formula & space group & case & theory & longest Cu–neighbour distance in the first coordination sphere [angstrom] & out-of-plane strain ε⊥ for the (100) orientation [%] \\
\hline
CuP3Si2 & #44 & -2% biaxial strain in the (100) plane & r²SCAN & 2.236 & 1.377 \\